tetragonal Y2Ru5SiB2 (P4/mbm) was studied in DFT (r2SCAN), where its volume of the unit cell equals 273.4 Å³, its number of formula units Z equals 2 and its volume per atom equals 13.67 Å³. orthorhombic CuGaSSe (I212121) was studied in SevenNet-0 (machine-learned potential), where its unit cell volume equals 331.9 Å³ and its number of atoms in the cell equals 16. Within DFT (r2SCAN), Ca4Mg3Zn (P4/mmm) is found to have a volume of the conventional unit cell of 235.8 Å³ and a number of atoms in the cell of 8. orthorhombic Pd6AgAlGa (Fmm2) was studied in DFT (r2SCAN), where its cell volume V (Z = 4) equals 535.3 Å³. Within EAM (force field), hexagonal Ti2PtNiAl2 (P-6m2) is found to have a cell volume V of 95.07 Å³ and a number of formula units Z of 1. monoclinic Sn8S3Se5 (C2/m) was studied in PET-MAD-S 1.6 (machine-learned potential), where its unit cell volume equals 844.4 Å³ and its number of formula units Z equals 2. Co2Al2SiGe (Imma) was studied in r²SCAN+rVV10, where its unit cell volume (24 atoms) equals 325.2 Å³. Within DFT (r2SCAN), hexagonal CeNi2Zn (P63/mmc) is found to have a conventional cell volume of 368.9 Å³, a number of atoms in the cell of 24 and a volume per atom of 15.37 Å³. Within DFT (r2SCAN), tetragonal TiW7 (P4/mmm) is found to have a unit cell volume (Z = 1) of 126.6 Å³ and a volume per atom of 15.83 Å³. Within PBEsol+D3, hexagonal KLiSO4 is found to have a unit cell volume (14 atoms) of 193.3 Å³. Within DFT (r2SCAN), monoclinic Ni2GeSi (P21/m) is found to have a unit-cell volume of 100.8 Å³ and a number of formula units Z of 2. triclinic Cs2GaBTe5 (P-1) was studied in r²SCAN+rVV10, where its unit cell volume equals 681.5 Å³, its number of atoms in the cell equals 18 and its volume per atom equals 37.86 Å³. Ag8Ga7AlO16 (R-3m) was studied in hybrid DFT (HSE06), where its unit cell volume (hexagonal axes) equals 1143 Å³ and its number of formula units Z equals 3. triclinic Na4Ta3SbO12 (P-1) was studied in DFT (PBE), where its unit-cell volume (Z = 1) equals 240.8 Å³. Within DFT (r2SCAN), rhombohedral PtSc16Si15O56 (R-3m) is found to have a volume of the unit cell (hexagonal axes, Z = 3) of 2434 Å³. orthorhombic Sn5STe4 (Imm2) was studied in PET-MAD-S 1.6 (machine-learned potential), where its volume of the unit cell (20 atoms) equals 631.8 Å³ and its volume per atom equals 31.59 Å³. tetragonal Nb5Te4 (I4/m) was studied in PET-OMAD-S (machine-learned potential), where its unit cell volume (Z = 2) equals 384.3 Å³. Within PET-OMat-S (machine-learned potential), YCoAlGa (Cmc21) is found to have a cell volume V (16 atoms) of 280.8 Å³. Within r²SCAN+rVV10, rhombohedral HgReCl6 (R-3) is found to have a unit-cell volume (hexagonal axes) of 560.6 Å³ and a number of formula units Z of 3. Within GFN1-xTB (tight binding), monoclinic GaAl5P5Sb (Cm) is found to have a unit-cell volume of 530.0 Å³ and a number of formula units Z of 2. monoclinic KLi3Fe(C2O4)3 (C2/c) was studied in r²SCAN+U, where its unit cell volume equals 1127 Å³, its number of atoms in the cell equals 92 and its volume per atom equals 12.25 Å³. rhombohedral PdF3 (R-3c) was studied in DFT (PBEsol), where its volume of the unit cell (hexagonal axes) equals 320.2 Å³ and its number of atoms in the cell equals 24. monoclinic AgCrO2 (P2/m) was studied in DFT (PBEsol), where its volume of the unit cell (Z = 1) equals 46.11 Å³. Within DFT (PBEsol), monoclinic InGaAl4Sb2As4 (Cm) is found to have a cell volume V (Z = 2) of 618.1 Å³. hexagonal close-packed Lu was studied in DFT (PBE), where its conventional cell volume equals 58.36 Å³ and its number of atoms in the cell equals 2. Within r²SCAN+rVV10, tetragonal Li2CdSnSe4 (I-42m) is found to have a unit-cell volume of 410.2 Å³ and a number of formula units Z of 2. zinc blende InSb was studied in DFT (PBEsol), where its volume of the unit cell equals 276.2 Å³ and its number of formula units Z equals 4. Within r²SCAN+U, tetragonal Ba2CuO2F2 (I4/mmm) is found to have a cell volume V of 236.3 Å³, a number of formula units Z of 2 and a volume per atom of 16.88 Å³. Within hybrid DFT (HSE06), rhombohedral NaTbTe2 (R-3m) is found to have a unit cell volume (hexagonal axes) of 384.6 Å³ and a number of atoms in the cell of 12. LuTe (P63/mmc) was studied in DFT (PBEsol), where its volume of the unit cell equals 211.1 Å³, its number of formula units Z equals 4 and its volume per atom equals 26.38 Å³. FeCo (R-3m) was studied in DFT (PBE), where its unit cell volume (hexagonal axes) equals 68.98 Å³ and its number of atoms in the cell equals 6. monoclinic CaC4O4 (C2/m) was studied in DFT (r2SCAN), where its unit cell volume equals 238.1 Å³ and its number of formula units Z equals 2.